With r2SCAN, we obtain for Pt2InSn2 (P63mc) a cell volume V of 213.8 Å³ and a number of formula units Z of 2.
Calculations on Al2NP (R3m, No. 160) with PET-OMat-S (machine-learned potential) yield a cell volume V (hexagonal axes) of 182.5 Å³ and a number of formula units Z of 3.
Calculations on ThFeH6 (R-3m, No. 166) with r2SCAN yield a cell volume V (hexagonal axes, 24 atoms) of 186.0 Å³.
Calculations on YCu2Ga2 (Fmmm, No. 69) with PET-OMAD-S (machine-learned potential) yield a cell volume V (Z = 4) of 331.2 Å³.
Calculations on Sc3GaO6 (R3, No. 146) with PET-OMAD-S (machine-learned potential) yield a cell volume V (hexagonal axes, Z = 3) of 331.8 Å³.
With LDA, we obtain for SnPb2SiO8 (C2/m) a cell volume V of 275.9 Å³ and a number of formula units Z of 2.
With r2SCAN, we obtain for Ni6SiSb (P4/mmm, No. 123) a cell volume V (Z = 1) of 91.92 Å³.
Calculations on MgScV2N (P4/mmm, No. 123) with LDA yield a cell volume V of 67.61 Å³ and a number of formula units Z of 1.
With r2SCAN, we obtain for KSr5Ti4V2N12 (P4mm, No. 99) a cell volume V of 343.4 Å³ and a number of formula units Z of 1.
With r2SCAN, we obtain for InGaAsSb (P2_1/m, No. 11) a cell volume V of 197.8 Å³ and a number of atoms in the cell of 8.
With vdW-DF-C09, we obtain for HfZrSnSe6 (P312, No. 149) a cell volume V of 222.5 Å³, a number of formula units Z of 1 and a volume per atom of 24.72 Å³.
With PBEsol, we obtain for KAuF4 (I4/mcm, No. 140) a cell volume V of 415.5 Å³, a number of formula units Z of 4 and a volume per atom of 17.31 Å³.
Calculations on MgLa3N (Pmmm) with SevenNet-0 (machine-learned potential) yield a cell volume V (Z = 1) of 140.4 Å³ and a volume per atom of 28.08 Å³.
Calculations on Mg5CdSeTe5 (Cm) with PBEsol yield a cell volume V of 774.9 Å³ and a number of atoms in the cell of 24.
With r2SCAN+rVV10, we obtain for MgMn2C (R3m, No. 160) a cell volume V (hexagonal axes, Z = 3) of 149.2 Å³ and a volume per atom of 12.44 Å³.
Calculations on MgCoSb (F-43m) with PBEsol yield a cell volume V (Z = 4) of 213.4 Å³.
Calculations on RuNiGaAl (Pmmm) with r2SCAN+rVV10 yield a cell volume V of 50.06 Å³, a number of formula units Z of 1 and a volume per atom of 12.52 Å³.
Calculations on Sr3AlO (Pm-3m, No. 221) with PBEsol yield a cell volume V (Z = 1) of 133.4 Å³ and a volume per atom of 26.68 Å³.
With CHGNet 0.3.0 (machine-learned potential), we obtain for CoVO4 (Cmmm, No. 65) a cell volume V of 120.1 Å³, a number of formula units Z of 2 and a volume per atom of 10.01 Å³.
With r2SCAN, we obtain for GeSi5C6 (P-4m2, No. 115) a cell volume V (Z = 1) of 127.0 Å³ and a volume per atom of 10.58 Å³.
With r2SCAN, we obtain for Cu3Bi (I4/mmm) a cell volume V (8 atoms) of 125.7 Å³.
Calculations on K2Pb2S3 (C2/c) with r2SCAN+rVV10 yield a cell volume V of 879.8 Å³ and a number of formula units Z of 4.
Calculations on BeSTe4 (I-4, No. 82) with MACE-MPA-0 (machine-learned potential) yield a cell volume V (12 atoms) of 359.1 Å³ and a volume per atom of 29.92 Å³.
With r2SCAN, we obtain for Lu3Co8Zn (R-3m, No. 166) a cell volume V (hexagonal axes) of 510.1 Å³ and a number of formula units Z of 3.
With r2SCAN+D3(BJ), we obtain for CH3F (P2_1/c, No. 14) a cell volume V (20 atoms) of 177.3 Å³.
Calculations on ScZr2N (R3m, No. 160) with r2SCAN yield a cell volume V (hexagonal axes, 60 atoms) of 1048 Å³.
With r2SCAN, we obtain for WSi (Amm2) a cell volume V of 59.34 Å³ and a number of formula units Z of 2.
Calculations on ScPb2TaO6 (P2_1/c, No. 14) with PBEsol yield a cell volume V of 263.7 Å³ and a number of formula units Z of 2.
Calculations on Rb2Au7As4 (C2, No. 5) with r2SCAN yield a cell volume V of 718.4 Å³ and a number of atoms in the cell of 26.
With LDA, we obtain for hcp Ca (P6_3/mmc, No. 194) a cell volume V (2 atoms) of 76.94 Å³.
With PBEsol, we obtain for ZrTi2PdNi3P4 (Pm, No. 6) a cell volume V of 152.8 Å³ and a number of formula units Z of 1.
With EAM (force field), we obtain for Ni (I4/mmm, No. 139) a cell volume V of 21.85 Å³ and a number of atoms in the cell of 2.